{"formula": "Al1 Sr1 Zn1", "sg": "C2/m", "xc": "r²SCAN", "elastic constant (C44) [GPa]": 30.9, "elastic constant (C55) [GPa]": 20.6, "elastic constant (C66) [GPa]": 35.6, "elastic constant (C15) [GPa]": -6.7, "elastic constant (C25) [GPa]": 12.3, "elastic constant (C35) [GPa]": -12.9}